Simulation summary

crystal	space group	theory	remark	result
NiCo2Pd	P4mm, No. 99	AM05	another spin order may be lower	total spin moment 4.34 μB/formula unit
ZnFeSnO4	Imma, No. 74	r²SCAN+U	-	magnetic moment 0.00 μB/formula unit
HfAu	P4/nmm, No. 129	GGA-PBE	-	total spin moment per formula unit 0.00 μB
NbCo6Ni5	Cmmm, No. 65	HSE	another spin order may be lower	total magnetic moment 16.31 μB per formula unit